Simulation summary

| crystal | symmetry | method | result |
|---|---|---|---|
| Mo₂InN₃ | #194 | r²SCAN | cell volume 284.2 Å³; number of formula units Z 4 |
| Y₄S₃O₄ | #38 | r²SCAN | cell volume 371.9 Å³; number of atoms in the cell 22 |
| Sr2MgWO6 | I4/m | vdW-DF-C09 | cell volume 247.4 Å³; number of atoms in the cell 20 |
| HfBa₂O₄ | #139 | optB88-vdW | cell volume (14 atoms) 237.7 Å³; volume per atom 16.98 Å³ |